Computed values

According to HSE12s, tetragonal MnNbZn6 [P4/mmm, #123] (remark: another spin order may be lower) has a net magnetic moment of 3.41 μB per formula unit.

According to r2SCAN, monoclinic Co23Rh24PtAs24 [Pm, #6] (remark: the magnetic order is undecided) has a net magnetic moment of 19.14 μB per formula unit.